Calculated properties

ZrRhPb (F-43m) | r²SCAN | unit cell volume (Z = 4) 263.8 Å³
monoclinic Mg₂N₄TiZr (P2/m) | PET-MAD-S 1.6 (machine-learned potential) | unit cell volume (8 atoms) 85.59 Å³ | volume per atom 10.70 Å³
ScYAl2N4 (P2/m) | GGA-PBEsol | unit cell volume 84.32 Å³ | number of formula units Z 1
1T-PtS₂ | PET-OMat-S+D3(BJ) (machine-learned potential) (remark: doubtful: it relaxed to a cell whose proportions differ from the given one's by over 8%) | unit cell volume (3 atoms) 51.76 Å³
tetragonal BaLi₄Te₃ (P4/mmm) | r²SCAN+rVV10 | unit cell volume (8 atoms) 208.9 Å³ | volume per atom 26.11 Å³
rhombohedral FeLaO₆Sc₂ (R3) | GGA-PBEsol | unit cell volume (hexagonal axes) 366.1 Å³ | number of formula units Z 3
monoclinic C₄Cu₄N₄S₂SeTe (Cm) | HSE | unit cell volume 642.8 Å³ | number of atoms in the cell 32
AsIn | DFT-LDA | unit cell volume 221.2 Å³ | number of formula units Z 4
orthorhombic K₂SnTe₃ (Cmce) | r²SCAN+rVV10 | unit cell volume 1715 Å³ | number of atoms in the cell 48
Ni15CrSi8O32 (C2/m) | r²SCAN+U | unit cell volume 1053 Å³ | number of atoms in the cell 112
antifluorite Na₂O | HSEsol | unit cell volume (Z = 4) 162.7 Å³ | volume per atom 13.56 Å³
Ga2PAs (R3m) | GGA-PBEsol | unit cell volume (hexagonal axes, 24 atoms) 512.7 Å³